Calculated properties

## MnFe2Ni2 (P4/mmm)
PET-OMat-S (machine-learned potential) results
conventional cell volume (Z = 2): 112.1 Å³
volume per atom: 11.21 Å³

## TaHfC<sub>2</sub> (R3m, #160)
optB86b-vdW results
volume of the unit cell (hexagonal axes): 144.2 Å³
number of atoms in the cell: 12